DFT results

- chalcopyrite BeSnAs$_{2}$: DFT-r2SCAN unit cell volume (16 atoms) 355.8 Å³
- perovskite ScVO$_{3}$: DFT-r2SCAN unit cell volume 203.6 Å³, number of atoms in the cell 20
- TiMo2Te6 (C2/m): r2SCAN+rVV10 unit cell volume 481.0 Å³, number of atoms in the cell 18
- Na$_{3}$SbO$_{4}$ (P2/c): DFT-r2SCAN unit cell volume (Z = 2) 193.4 Å³
- CuGaCl$_{4}$ (I$\bar{4}$): MACE-MPA-0 (machine-learned potential) unit cell volume 350.9 Å³, number of atoms in the cell 12
- ReNbSTe₃ (P3m1): rev-vdW-DF2 unit cell volume 143.0 Å³, number of atoms in the cell 6, volume per atom 23.83 Å³
- Cs2CuGaCl6 (P-3m1): PET-OMAD-S (machine-learned potential) unit cell volume 264.8 Å³, number of formula units Z 1
- AlSe (R$\bar{3}$m): vdW-DF3-opt2 unit cell volume (hexagonal axes, Z = 6) 299.6 Å³